K2Ca2Si2O7 in C2/m was studied in r2SCAN+rVV10, where its bulk modulus equals 83 GPa. Within r2SCAN, SrAgScSe3 in Pnma is found to have a field gradient Vzz (Sc) of -1.39 ×10²¹ V/m², a field gradient's asymmetry (Sc) of 0.56, a quadrupole coupling size (Sc) of 7.41 MHz and a highest NQR line (Sc) of 1.54 MHz. AgInSnSe3 in Cmcm was studied in r2SCAN+rVV10 (remark: has imaginary modes; without LO-TO splitting), where its highest zone-center phonon frequency equals 210 cm⁻¹. Within r2SCAN, V4P3 in Cmcm is found to have a bulk modulus of 163 GPa.